DFT results

Zn2HgS3 [No. 43], (010) face, outermost layer HgZnS2, subsurface S, from the bulk band edges
functional: r2SCAN meta-GGA
surface electron affinity (EA): 4.71 eV

HgCd3S2Te2 [No. 156], (11-20) face, slab thickness = 8.7 Å
functional: BEEF-vdW
surface electron affinity (EA): 4.35 eV

In3GaTe4, sheet
functional: HSE06@PBE
electron affinity (EA): 3.79 eV

Y3PrS6 [No. 11], (100) face, outermost layer S, subsurface Y and S, from the bulk band edges
functional: r2SCAN meta-GGA
remark: 4f levels left out
surface electron affinity (EA): 4.04 eV

alpha-FeP4 [P21/c], (010) surface, ending in 2 P over Fe, 2 P, 2 P, Fe, 2 P, 2 P and Fe, from the bulk band edges
functional: r2SCAN meta-GGA
surface electron affinity (EA): 4.05 eV

Mo3FeS4 [No. 2], (100) face, outermost layer Fe, subsurface S, from the bulk band edges
functional: HSE06 hybrid DFT
surface electron affinity (EA): 3.99 eV

K2Se5 [C2/m], (110) surface, 12.3 Å film
functional: DFT (PBEsol)
surface electron affinity (EA): 2.65 eV

olivine-type ScLiSiO4, (100) face, outermost layer Sc, subsurface 2 O, from the bulk band edges
functional: r2SCAN meta-GGA
surface electron affinity (EA): -0.43 eV

lithium tantalate (LiTaO3) [No. 62], (011) face, outermost layer half a plane of O, subsurface half a plane of Li, half a plane of O and TaO, from the bulk band edges
functional: r2SCAN meta-GGA
surface electron affinity (EA): 4.73 eV

KH2NiPO5 [No. 31], (100) face, slab thickness = 11.0 Å
functional: r2SCAN meta-GGA
surface electron affinity (EA): 3.27 eV

Ag2CuN4O12 [No. 2], (011) face, outermost layer 2 O, subsurface O, from the bulk band edges
functional: HSE06 hybrid DFT
surface electron affinity (EA): 4.33 eV

PdLa2BaO5 [No. 127], (100) face, outermost layer La, subsurface 2 O, from the bulk band edges
functional: HSE06 hybrid DFT
surface electron affinity (EA): -1.70 eV